Computed values

- NiRu$_2$Ga$_3$ (space group Cmmm): r²SCAN elastic constant C$_{11}$ 348 GPa, elastic constant C$_{12}$ 143 GPa, elastic constant C$_{13}$ 162 GPa, elastic constant C$_{22}$ 311 GPa, elastic constant C$_{23}$ 134 GPa, elastic constant C$_{33}$ 325 GPa
- RhPdCu$_6$ (space group P4/mmm): r²SCAN elastic constant C$_{11}$ 202 GPa, elastic constant C$_{12}$ 171 GPa, elastic constant C$_{13}$ 161 GPa, elastic constant C$_{33}$ 207 GPa, elastic constant C$_{44}$ 81.0 GPa, elastic constant C$_{66}$ 87.1 GPa
- TmFeO3 (space group Pnma): r2SCAN+U elastic constant C$_{11}$ 367 GPa, elastic constant C$_{12}$ 153 GPa, elastic constant C$_{13}$ 149 GPa, elastic constant C$_{22}$ 274 GPa, elastic constant C$_{23}$ 128 GPa, elastic constant C$_{33}$ 320 GPa
- Sr$_2$CoN$_2$ (space group C2/m): r²SCAN elastic constant C$_{46}$ -2.3 GPa
- Mg$_4$Pd$_2$PtAg (space group R$\bar{3}$m): r²SCAN elastic constant C$_{11}$ 167 GPa, elastic constant C$_{12}$ 76.5 GPa, elastic constant C$_{13}$ 57.7 GPa, elastic constant C$_{33}$ 182 GPa, elastic constant C$_{44}$ 26.3 GPa, elastic constant C$_{14}$ -24.1 GPa
- MgNiRuIn (space group F$\bar{4}$3m): r²SCAN elastic constant C$_{11}$ 203 GPa, elastic constant C$_{12}$ 111 GPa, elastic constant C$_{44}$ 95.7 GPa
- Hf2O(AsO4)2 (space group C2/m): r²SCAN elastic constant C$_{46}$ 0.4 GPa
- Ca2Rh3IrSb4 (space group P-4m2): r²SCAN elastic constant C$_{11}$ 131 GPa, elastic constant C$_{12}$ 72.8 GPa, elastic constant C$_{13}$ 103 GPa, elastic constant C$_{33}$ 170 GPa, elastic constant C$_{44}$ 32.2 GPa
- Ba$_3$CrTa$_2$O$_9$ (space group C2/m): r2SCAN+U elastic constant C$_{44}$ 79.9 GPa, elastic constant C$_{55}$ 70.6 GPa, elastic constant C$_{66}$ 83.2 GPa, elastic constant C$_{15}$ 23.2 GPa, elastic constant C$_{25}$ 3.3 GPa, elastic constant C$_{35}$ 25.2 GPa
- Ca3Zn2Al9 (space group Immm): r²SCAN elastic constant C$_{44}$ 48.0 GPa, elastic constant C$_{55}$ 40.1 GPa, elastic constant C$_{66}$ 45.1 GPa
- cesium thiocyanate (CsSCN) (space group Pnma): r2SCAN+rVV10 elastic constant C$_{11}$ 21.1 GPa, elastic constant C$_{12}$ 8.6 GPa, elastic constant C$_{13}$ 18.0 GPa, elastic constant C$_{22}$ 29.7 GPa, elastic constant C$_{23}$ 7.0 GPa, elastic constant C$_{33}$ 33.9 GPa
- diamond cubic silicon (space group Fd$\bar{3}$m): r²SCAN elastic constant C$_{11}$ 168 GPa, elastic constant C$_{12}$ 61.5 GPa, elastic constant C$_{44}$ 81.3 GPa; vs lab value: C11 167.4 GPa (single crystal, 298 K), C12 63.9 GPa (diamond, single crystal, pure), C44 79.62 GPa (diamond, 298 K, p-type, 410 ohm cm, ultrasound)
- LaAsO$_3$ (space group R3m): r²SCAN elastic constant C$_{11}$ 127 GPa, elastic constant C$_{12}$ 97.1 GPa, elastic constant C$_{13}$ 42.0 GPa, elastic constant C$_{33}$ 29.7 GPa, elastic constant C$_{44}$ 12.8 GPa, elastic constant C$_{14}$ 8.1 GPa
- HfSrSi2O7 (space group P21/c): r²SCAN elastic constant C$_{46}$ -12.2 GPa
- Cu$_2$Al$_2$TeSe$_3$ (space group C2): r²SCAN elastic constant C$_{11}$ 109 GPa, elastic constant C$_{12}$ 54.3 GPa, elastic constant C$_{13}$ 40.4 GPa, elastic constant C$_{22}$ 92.8 GPa, elastic constant C$_{23}$ 53.2 GPa, elastic constant C$_{33}$ 104 GPa
- C$_6$H$_{16}$CdN$_2$O$_{11}$ (space group C2/c): r2SCAN+rVV10 elastic constant C$_{11}$ 31.4 GPa, elastic constant C$_{12}$ 14.1 GPa, elastic constant C$_{13}$ 14.8 GPa, elastic constant C$_{22}$ 45.6 GPa, elastic constant C$_{23}$ 21.7 GPa, elastic constant C$_{33}$ 38.0 GPa